Calculations on CoFe₃ (space group P4/mmm) with r2SCAN yield a magnetic moment per atom of 2.4 μB per atom. Experiment gives CoFe3 (phase not stated) a saturation moment per atom of 2.5 μB (approximate peak value of Fe-Co alloys near this composition).
Calculations on LaCo2Zn (space group R3m) with r2SCAN yield a magnetic moment per atom of 0.7 μB per atom.
With r2SCAN, we obtain for Li4RuSiO6 (space group C2) a magnetic moment per atom of 0.2 μB per atom.
With r2SCAN, we obtain for FeMnVTi (space group P4mm) a magnetic moment per atom of 0.3 μB per atom.
Calculations on cubic strontium chloride with r2SCAN yield a magnetic moment per atom of 0.0 μB per atom.
Calculations on barium manganite (space group P6₃cm) with r2SCAN+U yield a magnetic moment per atom of 0.0 μB per atom.
With mBEEF, we obtain for MnC18N5H16O4 (space group P-1) (+1.5% uniaxial strain along [001]) a magnetic moment per atom of 0.1 μB per atom.
With r2SCANh, we obtain for GaScO₃ (space group C2/m) a magnetic moment per atom of 0.0 μB per atom.
With r2SCAN, we obtain for Ta2Rh3Ge (space group P63/mmc) (remark: the magnetic order is undecided) a magnetic moment per atom of 0.0 μB per atom.
Calculations on NpSc₂Na₂Se₆ (space group C2/m) with r2SCAN+rVV10 yield a magnetic moment per atom of 0.0 μB per atom.
Calculations on La12Fe6Sb (space group Im-3) with r2SCAN yield a magnetic moment per atom of 0.0 μB per atom.
With r2SCAN, we obtain for chalcopyrite CuBSe2 (space group I-42d) a magnetic moment per atom of 0.0 μB per atom.
With r2SCAN, we obtain for silver(II) fluorosulfate (space group P2₁/c) a magnetic moment per atom of 0.1 μB per atom.
With r2SCAN+U, we obtain for Ce₅C₂Cl₉ (space group P1̄) a magnetic moment per atom of 0.1 μB per atom.
Calculations on Lu2IrCo (space group P4/mmm) with LAK yield a magnetic moment per atom of 0.1 μB per atom.
Calculations on ferberite (iron(II) tungstate) with r2SCANh (remark: in its own antiferromagnetic order) yield a magnetic moment per atom of 0.0 μB per atom.